r²SCAN predicts that Sn₃Ni₂Au (P6₃/mmc) has a conventional cell volume (Z = 2) of 224.3 Å³.
PBEsol gives AlRh₂Mg (Fm3̄m) a conventional cell volume of 219.3 Å³ and a number of formula units Z of 4.
vdW-DF-cx gives Ni₂CoV₂Si₄ (P3m1) a conventional cell volume (9 atoms) of 119.9 Å³.
r²SCAN predicts that RuVNb (P4/nmm) has a conventional cell volume of 90.18 Å³, a number of formula units Z of 2 and a volume per atom of 15.03 Å³.
HSE06+D3 gives Au₃CuTeSe (R3m) a conventional cell volume (hexagonal axes, 18 atoms) of 439.6 Å³.
PET-MAD-S 1.6 (machine-learned potential) predicts that stannite-type SnCdCu₂Se₄ has a conventional cell volume (Z = 2) of 393.5 Å³.
r²SCAN+rVV10 gives rock salt NdO a conventional cell volume (Z = 4) of 125.8 Å³ and a volume per atom of 15.73 Å³.
PET-OMAD-S+D3(BJ) (machine-learned potential) gives Cd3Zn5Te8 (R3m) a conventional cell volume (hexagonal axes) of 1399 Å³ and a number of atoms in the cell of 48.